r2SCAN+U gives Fe7(HPO4)4(PO4)2 (P-1) a bulk elastic modulus of 97 GPa.
r2SCAN+rVV10 gives Ba2AgGaS4 (P21/c) an E_form of -1.59 eV atom⁻¹.
r²SCAN gives ScPtGa4 (Cmcm) a free-carrier plasma energy without interband screening of 4.48 eV, a lowest bare plasma energy over all polarisations of 3.56 eV, a lowest-energy plasmon of 14.96 eV, an opaque-surface solar absorptance α_sol of 37 %, a luminous transmittance of a 10 nm thick film of 15 % and a width of the photon-energy range with hyperbolic dispersion of 0.00 eV.
PET-MAD-S 1.6 (machine-learned potential) predicts that Cd3Hg3Se2Te4 (Cm) has a softest optical mode frequency at q = 0 (negative if unstable) of 17.78 cm^-1.
r²SCAN predicts that Ti2Co2Ir2ZnIn (P-4m2) has a volume dependence of the magnetic moment, ∂ln m/∂ln V of 1.57 and a bulk modulus under hydrostatic loading of 191 GPa.
r²SCAN gives Ag2FeI4 (I-42m) a magnetization M of 0.00 μB per atom.
r²SCAN gives the (21-30) face of iron mononitride (P63mc) a specific surface energy of 1.69 J m⁻².
LDA predicts that TiCo4Ga (F-43m) (on the lattice of LuCo4Ga) has a calculated E_gap of 0.00 eV.
r2SCAN with HSE06 band edges predicts that zirconium on the lanthanum site in monoclinic lanthanum orthotantalate (P21/c) (remark: further charges may be stable) has a trap level E_t − E_v (2+/+) of 0.99 eV, a trap depth E_c − E_t (2+/+) of 4.03 eV and a trap level E_t − E_v (+/0) of 4.55 eV.
r²SCAN predicts that Sr3Ir8Ge7Si (P4mm) has a V/N of 19.4 Å³/atom.
r²SCAN predicts that chalcopyrite ZnSnP2 (I-42d) has a heat capacity per unit mass at room temperature of 0.365 J/g·K.
r²SCAN gives YHfNbO6 (P-31c) an effective mass of electrons of 1.62 m0.
r²SCAN predicts that IrAsCl2 (P3m1) has a r2SCAN gap without SOC of 2.12 eV.
r²SCAN gives NaBrF2 (P63/mmc) (at 12 GPa) a cell parameter a of 3.395 Å, a c-axis lattice parameter of 11.53 Å, a mass per unit volume of 4.065 g cm⁻³, a mean nearest-neighbor separation of 2.005 Å, a shortest center-to-vertex distance in the F coordination polyhedron of 1.950 Å and a maximum first-shell F–neighbour separation r_max of 1.950 Å.
GGA-PBEsol predicts that CsMnFeO6 (P-31m) (remark: not the ground state; doubtful) has an E_form of -1.32 eV atom⁻¹.
r2SCAN+rVV10 with HSE06 band edges gives Fm-3m SrO(100)/R-3m Sr3P2O8(01-12) a ΔE_v (SrO relative to Sr3P2O8) of 2.07 eV and a ΔE_c (SrO relative to Sr3P2O8) of -0.692 eV.
r²SCAN predicts that lanthanum copper oxytelluride (P4/nmm) has a V/N of 20.5 Å³/atom.
MACE-MPA-0 (machine-learned potential) predicts that Mg3Mn2HgTe6 (P3m1) (remark: not the ground state) has a bulk elastic modulus of 37 GPa.
r²SCAN predicts that Y4Mg5In (C2/m) has a rigidity modulus of 28.2 GPa, an E of 70.3 GPa, a Poisson ratio of 0.25, a mass per unit volume of 3.73 g cm⁻³, a bulk modulus under hydrostatic loading of 46.0 GPa and a universal elastic anisotropy index of 2.4.
r2SCAN+rVV10 with HSE06 band edges gives P42/nmc Zn3P2(100) on P-43m Cu3NbS4(110), fit 2 a ΔE_v (Zn3P2 relative to Cu3NbS4) of 1.55 eV and a ΔE_c (Zn3P2 relative to Cu3NbS4) of 0.141 eV.
r2SCAN with HSE06 band edges gives a hydrogen interstitial defect in epsilon-silver vanadium oxide (in equilibrium with the phases into which the crystal would decompose) a formation energy at the VBM for charge state +1 of -1.22 eV and a formation energy at the VBM for charge state 0 of 0.65 eV.
HSE06+D3 predicts that chromium tetraphosphide (C2/c) has an E_form of -0.35 eV atom⁻¹.
r2SCAN+rVV10 gives Cmcm Pd3Te2(010)/Pm-3m Ca3PN(110) a d_min (film–substrate) of 2.07 Å and an interface dipole (ID) of 2.55 eV.
r²SCAN gives NbMn2Ga5 (I4/mmm) an imaginary dielectric function ε_2 (interband only) at 0.5 eV of 36, an imaginary dielectric function ε_2 (interband only) at 0.75 eV of 32, an imaginary dielectric function ε_2 (interband only) at 1 eV of 27, an imaginary dielectric function ε_2 (interband only) at 1.25 eV of 25, an imaginary dielectric function ε_2 (interband only) at 1.5 eV of 27 and an imaginary dielectric function ε_2 (interband only) at 2 eV of 24.